DFT results

| Compound | Symmetry | System | Method | Remark | Result | experimental value |
|---|---|---|---|---|---|---|
| Sc2MoO6 | P321 | (10-10) surface, against: CdTe | r2SCAN+rVV10 | a learned potential puts a cut that couldn't be used 0.10 J/m² lower | surface semilocal ionization energy 8.41 eV; CBM depth below vacuum (semi-local functional) 5.73 eV | - |
| Y₄Sb₂PTe | P2/m, monoclinic | - | r2SCAN+rVV10 | - | electron occupation of the 4d subshell per yttrium atom 2.0; electron occupation of the 5s subshell per antimony atom 1.5; occupied Sb 5s band center relative to the Fermi level -9.61 eV; electron occupation of the 5p subshell per antimony atom 3.9; occupied Sb 5p band center relative to the Fermi level -2.69 eV; electron occupation of the 3p subshell per phosphorus atom 4.1 | - |
| Ba4Hf3S10 | I4/mmm | holes | r2SCAN + SOC | The undoped crystal's own electrons and holes change the coefficient by 10 μV/K or more up to 10¹⁹ per cm³ at 900 K, and the second set's often at heavier doping and lower temperature too. Those values hang on the gap, and on giving electrons and holes the same relaxation time. r2SCAN usually makes a gap too narrow. HSE06 gives these bands a gap of 1.43 eV | Seebeck coefficient at 600 K and a carrier concentration of 1e+18 cm⁻³ 737 μV/K; Seebeck coefficient at 600 K and a carrier concentration of 1e+19 cm⁻³ 540 μV/K; Seebeck coefficient at 600 K and a carrier concentration of 1e+20 cm⁻³ 343 μV/K; Seebeck coefficient at 600 K and a carrier concentration of 1e+21 cm⁻³ 149 μV/K | - |
| TlIn₃Pt₄ | Fmmm, orthorhombic | - | DFT-r2SCAN | - | enthalpy of formation -0.31 eV/atom | - |
| Be₂ZnTe₃ | Cc, monoclinic | - | DFT-r2SCAN | - | maximum phonon frequency 490 cm⁻¹; frequency of the uppermost LO branch as q → 0 475 cm⁻¹; average phonon frequency 224 cm⁻¹; Debye temperature ΘD based on the mean phonon frequency ⟨ω⟩ 430 K; largest frequency gap in the phonon band structure 196 cm⁻¹; zero-point energy 41.7 meV atom⁻¹ | - |
| CsCl-type PrCd(100) on an anti-bixbyite Mg₃P₂(100) substrate | - | - | r2SCAN+rVV10 | - | closest atomic contact across the interface 2.83 angstrom; dipole potential step across the interface -1.13 eV | - |
| β-Sr₂SiO₄ | - | Fe substituting for Sr (Fe_Sr), site 4e at 0.31 0.16 0.08, in the growth that favours it most | r2SCAN with HSE06 band edges | - | ΔEf(q = 0) with the Fermi energy at the VBM 1.49 eV; ΔEf(q = -1) with the Fermi energy at the VBM 5.68 eV; ΔEf(q = -2) with the Fermi energy at the VBM 11.56 eV; ΔEf(q = -3) with the Fermi energy at the VBM 18.05 eV | - |
| β-BaB₂O₄ | - | +2% uniaxial strain along [0001], other dimensions held | DFT-r2SCAN | - | static dielectric constant ε0 7.9 | unstrained BaB2O4 (β, R3c): static permittivity 6.7 (single crystal, in the basal plane, unclamped) |
| TaGa₂AsO₈ | Cmmm, orthorhombic | - | DFT-r2SCAN | - | mean atomic volume 10.2 Å³ per atom | - |
| CsSnTlCl6 | P312 | - | PBEsol+D3(BJ) | - | effective mass of electrons 2.18 mₑ | - |
| RuMg₆S₆O₂ | I4/mmm, tetragonal | - | PBEsol+SOC | - | magnetization M 0.13 Bohr magnetons per atom | - |
| Nb3C2 | P-3m1 | - | DFT-r2SCAN | - | minimum niobium–carbon bond distance d_min 2.17 angstrom | - |